crystal & symmetry & theory & total magnetic moment per formula unit [μB] \\
\hline
CaAg4MgO4 & C2 & DFT (r2SCAN) & 0.00 \\